Q: What does r2SCAN+rVV10 give for 121Sb Mössbauer spectroscopy of Ti2SbS6 (space group C2/m, No. 12)?
A: The chemical isomer shift of antimony with respect to InSb is -1.06 mm/s, the signed quadrupole coupling constant (QCC) of Sb is -1.04 mm/s, the electric field gradient Vzz at Sb is 2.37 ×10²¹ V/m² and the ηQ(Sb) is 0.32.

Task: estimate the r2SCAN result for 121Sb Mössbauer spectroscopy of Sr2YSbO6 (space group R-3, No. 148).
Answer: chemical isomer shift of antimony with respect to InSb 8.49 mm/s, signed quadrupole coupling constant (QCC) of Sb -0.16 mm/s, electric field gradient Vzz at Sb 0.36 ×10²¹ V/m² and ηQ(Sb) 0.00

Task: estimate the r2SCAN result for 121Sb Mössbauer spectroscopy of NiAs-type cobalt monoantimonide (space group P63/mmc, No. 194).
Answer: chemical isomer shift of antimony with respect to InSb 1.17 mm/s, signed quadrupole coupling constant (QCC) of Sb -4.78 mm/s, electric field gradient Vzz at Sb 10.9 ×10²¹ V/m² and ηQ(Sb) 0.01

Task: estimate the r2SCAN+rVV10 result for 121Sb Mössbauer spectroscopy of ordered In0.25Ga0.75Sb (space group P-43m, No. 215).
Answer: chemical isomer shift of antimony with respect to InSb 0.63 mm/s, signed quadrupole coupling constant (QCC) of Sb 1.85 mm/s, electric field gradient Vzz at Sb -4.22 ×10²¹ V/m² and ηQ(Sb) 0.00

Task: estimate the r2SCAN+rVV10 result for 121Sb Mössbauer spectroscopy of CaZn2BiSb (space group P3m1, No. 156).
Answer: chemical isomer shift of antimony with respect to InSb 1.31 mm/s, signed quadrupole coupling constant (QCC) of Sb 2.10 mm/s, electric field gradient Vzz at Sb -4.80 ×10²¹ V/m² and ηQ(Sb) 0.00

Task: estimate the r2SCAN result for 121Sb Mössbauer spectroscopy of La6Zn5Sb (space group Cmmm, No. 65).
Answer: chemical isomer shift of antimony with respect to InSb 0.96 mm/s, signed quadrupole coupling constant (QCC) of Sb 2.36 mm/s, electric field gradient Vzz at Sb -5.39 ×10²¹ V/m² and ηQ(Sb) 0.49

Task: estimate the r2SCAN result for 121Sb Mössbauer spectroscopy of SrRh6SiSb3 (space group P-6m2, No. 187).
Answer: chemical isomer shift of antimony with respect to InSb 1.67 mm/s, signed quadrupole coupling constant (QCC) of Sb -5.13 mm/s, electric field gradient Vzz at Sb 11.7 ×10²¹ V/m² and ηQ(Sb) 0.68